r²SCAN+rVV10 predicts that orthorhombic CrB(010)/rhombohedral MgTiO$_{3}$(10-14) has a shortest interatomic distance across the interface of 1.86 Å and an interface dipole potential step ΔV of 0.0567 eV. r²SCAN+rVV10 gives an isolated sheet of TaNi$_{2}$Te$_{3}$ (P2$_{1}$/m, monoclinic) (2-layer stack) an energy of cleavage of 0.39 J/m^2. r²SCAN+rVV10 gives cubic K(100)/tetragonal SrMoO$_{4}$(001) (remark: this method failed a lab check: work of separation) a separation work of 0.421 J/m^2. DFT-r2SCAN gives NaMo$_{3}$Se$_{3}$ (P6$_{3}$/m, hexagonal) an electron occupation of the 4d subshell per molybdenum atom of 5.2, an occupied Mo 4d band centre relative to E$_{F}$ of -3.32 eV, an electron occupation of the 4p subshell per selenium atom of 4.6 and an occupied Se 4p band centre relative to E$_{F}$ of -4.12 eV. r²SCAN with HSE06 band edges predicts that the PdSi/Si(111) metal-semiconductor junction, with segregated N (remark: this method failed its lab check) has an n-type SBH of 0.61 eV and a p-type SBH of 0.51 eV. DFT-PBEsol gives hexagonal diamond Si (P63/mmc) a min. optical phonon freq. at Γ (imag. as negative) of 93.17 cm-1. DFT-r2SCAN gives ScHf$_{3}$S$_{6}$ (C2/m, monoclinic) an unscreened free-carrier plasma energy ħω_p of 4.11 eV, an unscreened plasma energy (minimum over polarisation directions) of 3.43 eV, a lowest-energy plasmon of 20.58 eV, a plasmonic quality factor −ε$_{1}$/ε$_{2}$ at 633 nm of 0.11, a solar absorptance of an opaque sample of 56 % and a T$_{vis}$ of a 10 nm film of 76 %. r²SCAN with HSE06 band edges gives the S vacancy in wurtz-kesterite Cu$_{2}$ZnSiS$_{4}$ (Wyckoff position 2a (0.62, 0.14, 0.99)) a trap level E$_{t}$ − E$_{v}$ (+2/0) of 0.49 eV, a trap depth E$_{c}$ − E$_{t}$ (+2/0) of 2.57 eV, a trap level E$_{t}$ − E$_{v}$ (0/-1) of 2.02 eV, a trap depth E$_{c}$ − E$_{t}$ (0/-1) of 1.04 eV, a trap level E$_{t}$ − E$_{v}$ (-1/-2) of 2.36 eV and a trap depth E$_{c}$ − E$_{t}$ (-1/-2) of 0.69 eV. DFT-HSE06 predicts that Cs$_{2}$NpO$_{2}$S$_{2}$ (C2/m, monoclinic) has a calculated band gap E$_{g}$ of 2.16 eV. DFT-HSE06 gives the Na-Mg pair (Na$_{\mathrm{i}}$–Mg$_{\mathrm{Si}}$) in α-quartz SiO$_{2}$ a binding energy of the complex for (Mg$_{\mathrm{Si}}$–Na$_{\mathrm{i}}$)$^{0}$ from Mg$_{\mathrm{Si}}^{-1}$ + Na$_{\mathrm{i}}^{+1}$ (energy cost of separating the pair) of 1.59 eV and a binding energy of the complex for (Mg$_{\mathrm{Si}}$–Na$_{\mathrm{i}}$)$^{-1}$ from Mg$_{\mathrm{Si}}^{-2}$ + Na$_{\mathrm{i}}^{+1}$ (energy cost of separating the pair) of 2.41 eV. r²SCAN+U predicts that YNi(SO$_{4}$)(OH)$_{3}$ (Pnma, orthorhombic) has a V$_{zz}$ at the S nucleus of -1.02 ×10²¹ V/m², a S quadrupolar asymmetry parameter η$_{Q}$ of 0.41, an unsigned quadrupole coupling constant (QCC) of S of 1.71 MHz and a highest nuclear quadrupole resonance frequency of sulfur of 0.882 MHz. DFT-HSE06 predicts that Pd$_{2}$HfTe$_{3}$ (P2$_{1}$/m, monoclinic) has a calculated band gap E$_{g}$ of 0.00 eV.